Within EAM (force field), NiCu2Al (space group F-43m) is found to have an average volume per atom of 13.0 Å^3/atom.

Within DFT-r2SCAN, CaPd3Si2 (space group P6/mmm) is found to have a N(E_F) of 0.45 per eV per atom.

Within r2SCAN+rVV10, tetragonal BaNb7O9 (001) on tetragonal NbAs (001) is found to have a minimum atom–atom distance between film and substrate of 2.16 angstrom.

Within DFT-r2SCAN, the point defect Ni_Pd in BaPdAg2Ga4 (space group R-3m) (site fraction 1/4) is found to have a substitution energy E_sub of 0.75 eV.

Within DFT-r2SCAN, Y2IrPtC (space group P4/mmm) is found to have a number of electrons in occupied 4d states per Y atom of 2.0, an occupied Y 4d band centre relative to E_F of -2.97 eV, a number of electrons in occupied 5d states per Ir atom of 7.5, an occupied Ir 5d band centre relative to E_F of -3.27 eV, a number of electrons in occupied 5d states per Pt atom of 9.1 and an occupied Pt 5d band centre relative to E_F of -2.82 eV.

Within r2SCAN+rVV10, Cs2ThBrCl5 (space group I4mm) is found to have an abs(C_Q) for Th of 438 MHz, a highest Th NQR frequency of 131 MHz, a V_zz(Br) of 2.08 ×10²¹ V/m², a bromine electric field gradient (EFG) asymmetry parameter of 0.00, an abs(C_Q) for Br of 15.5 MHz and a highest Br NQR frequency of 7.76 MHz.

Within r2SCAN+rVV10, C10H12CuN8S2 (space group P21/c) is found to have an average volume per atom of 10.6 Å^3/atom.

Ti4Sn2C (space group I4/mmm) was studied in DFT-r2SCAN, where its shear elastic modulus equals 58.8 GPa, its Young's modulus E equals 151 GPa, its Poisson's ratio equals 0.29, its crystallographic density D_x equals 6.02 g/cm3, its bulk modulus equals 119 GPa and its A_U equals 2.1.

Ti2Pd8Sb (space group C2/m) was studied in DFT-r2SCAN, where its Fermi-level DOS projected onto Ti 3d orbitals (per eV per Ti atom) equals 1.03, its Fermi-level DOS projected onto Pd 4d orbitals (per eV per Pd atom) equals 0.26, its Fermi-level DOS projected onto Sb 5s orbitals (per eV per Sb atom) equals 0.070 and its Fermi-level DOS projected onto Sb 5p orbitals (per eV per Sb atom) equals 0.40.

A neutral Zn vacancy in Zn4SeS3 (space group P-43m) (Zn-rich) was studied in DFT-r2SCAN, where its formation energy E_f equals 4.31 eV.

Within r2SCAN+rVV10, CuInTiTe3 (space group P21/m) is found to have an abs(C_Q) for In of 95.7 MHz, a highest In NQR frequency of 15.7 MHz, a V_zz(Ti) of -1.93 ×10²¹ V/m², a titanium electric field gradient (EFG) asymmetry parameter of 0.30, an abs(C_Q) for Ti of 11.5 MHz and a highest Ti NQR frequency of 2.44 MHz.

C6H18N8O6S2 (space group P-1) (under biaxial strain of -3.6% in the (001) plane) was studied in r2SCAN+D3(BJ), where its strain energy E_s equals 2.872 meV per atom and its average of the two in-plane principal stresses (tension taken as positive) equals -1.515 GPa.

Within r2SCAN shifted to the HSE06 gap, GaCr3S5 (space group P1) is found to have a refractive index n for 589 nm light polarised at 60° to the c axis of 3.55, a refractive index n at 26° from [010] (λ = 589 nm) of 3.62 and a refractive index at 589 nm in a direction 29° from the a axis of 3.79.

Within DFT-r2SCAN, NiSiAsO (space group P4/nmm) is found to have a V_zz(Ni) of 1.58 ×10²¹ V/m², a nickel electric field gradient (EFG) asymmetry parameter of 0.00, an abs(C_Q) for Ni of 6.17 MHz, a highest Ni NQR frequency of 3.09 MHz, a V_zz(Si) of -5.34 ×10²¹ V/m² and a silicon electric field gradient (EFG) asymmetry parameter of 0.00.

Within r2SCAN+U+rVV10, MgVBr4 (space group P2/m) is found to have a shortest V–Br bond length of 2.65 angstrom and a shortest Mg–Br bond length of 2.66 angstrom.

Within DFT-r2SCAN, InZrS2 (space group R3m) is found to have a real part of the dielectric function at 633 nm of 3.9 and a dielectric loss factor ε″ at 633 nm wavelength of 1.6.